Calculated properties

Ca2Ge3Pd in Fmmm
functional: r²SCAN
formation energy: -0.73 eV per atom